{"formula": "TlCdZnCl5", "sg": "C2/c", "xc": "r²SCAN+rVV10", "electrons per atom (filled shells, Tl 6s)": 2.0, "band centre from the valence band top (filled shells, Tl 6s) [eV]": -2.52, "electrons per atom (filled shells, Tl 6p)": 0.7, "electrons per atom (filled shells, Cd 4d)": 10, "band centre from the valence band top (filled shells, Cd 4d) [eV]": -6.97, "electrons per atom (filled shells, Zn 3d)": 10}
{"formula": "rhombohedral MgPdO₃ (101̄4)", "sg": "No. 161", "case": "O termination above Mg and, on the other side, O termination above O and Pd", "xc": "r2SCAN", "mean surface energy [J/m²]": 1.96, "mean tensile surface stress averaged over directions [N/m]": 0.9}